First-principles data

Crystal  Symmetry  System  Theory  Result
PdAsH  Imma  -  PET-OMAD, harmonic (on a structure that the potential relaxed and DFT didn't)  ratio of the lowest phonon gap's upper edge to its lower (1 if there is no gap) by a learned potential 1.86; zero-point energy by a learned potential 60.0 meV per atom; vibrational entropy at 298 K by a learned potential 78.3 J/(mol K); harmonic heat capacity at 298 K by a learned potential 59.1 J/(mol K)
Cs1 Ge1 In1 Te4  P2, monoclinic  element: In  PET-OMAD, harmonic (on a structure that the potential relaxed and DFT didn't)  ratio of the lowest phonon gap's upper edge to its lower (1 if there is no gap) by a learned potential 1.27; zero-point energy by a learned potential 18.3 meV per atom; vibrational entropy at 298 K by a learned potential 350.7 J/(mol K); harmonic heat capacity at 298 K by a learned potential 170.1 J/(mol K); mean frequency of In's vibrations by a learned potential 110 cm⁻¹; root-mean-square displacement of In along one axis at 298 K by a learned potential 0.172 Å